First-principles data

triclinic C16H17N3O4 in #2, oxygen vacancy, Wyckoff site 2i, x = 0.39, y = 0.95, z = 0.74 by DD-RSH-CAM → charge-state transition level (+/0) referenced to the VBM 0.70 eV, charge-state transition level (+/0) under the CBM 3.20 eV
Ta14WSn in Cmmm by DFT-r2SCAN → intraband plasma frequency 4.46 eV, √⟨v_F²⟩ 3.56 ×10⁵ m/s, product of resistivity and mean free path 9.57 ×10⁻¹⁶ Ω m², plasma frequency along the direction where it is lowest 3.66 eV, Drude plasma energy (maximum over directions) 5.55 eV, resistivity scaling figure of merit ρλ for the best axis 6.25 ×10⁻¹⁶ Ω m²